DFT results

With r2SCAN+rVV10, we obtain for triclinic Tl2GeSe3 in P-1, triclinic a ρ_calc of 6.83 g/cm^3, an energy relative to competing phases of -2 meV atom⁻¹ and a cohesive energy of 3.23 eV/atom. In the lab, it shows a density of 6.81 g/cm³ (triclinic, X-ray density).
With r2SCAN, we obtain for Mn6ZnGeN2 in Pmmn a ρ_calc of 6.64 g/cm^3, an energy relative to competing phases of 23 meV atom⁻¹, a cohesive energy of 3.79 eV/atom and a N(E_F) of 0.37 per eV per atom.
Calculations on cubic lanthanum osmium oxide (La4Os6O19) in I23, cubic with r2SCAN yield a ρ_calc of 8.97 g/cm^3, an energy relative to competing phases of -27 meV atom⁻¹, a cohesive energy of 6.15 eV/atom and a N(E_F) of 0.03 per eV per atom.
Calculations on ferroelectric LiTaO3 in R3c, rhombohedral with r2SCAN+rVV10 yield a ρ_calc of 7.53 g/cm^3, an energy relative to competing phases of -38 meV atom⁻¹ and a cohesive energy of 6.68 eV/atom. When it is measured, the density is 7.45 g/cm³ (3m, single crystal).
Calculations on tetragonal intermetallic Mg4IrPt3 in P4/mmm, tetragonal with r2SCAN (remark: elastically unstable) yield a ρ_calc of 11.9 g/cm^3.
With r2SCAN, we obtain for trigonal lanthanum magnesium tungsten oxide (La4MgW8O27) in P-3c1, trigonal a ρ_calc of 7.80 g/cm^3, an energy relative to competing phases of 56 meV atom⁻¹, a cohesive energy of 6.66 eV/atom and a N(E_F) of 0.25 per eV per atom.
With r2SCAN+rVV10, we obtain for monoclinic scandium indium telluride (Sc3In2Te6) in C2/m, monoclinic a ρ_calc of 5.54 g/cm^3, an energy relative to competing phases of 42 meV atom⁻¹, a cohesive energy of 4.06 eV/atom and a N(E_F) of 0.29 per eV per atom.
Calculations on orthorhombic gadolinium cobalt nickel boride (GdCo2Ni2B) in Cmm2, orthorhombic with r2SCAN yield a ρ_calc of 9.07 g/cm^3, an energy relative to competing phases of 60 meV atom⁻¹, a cohesive energy of 5.11 eV/atom and a N(E_F) of 0.78 per eV per atom.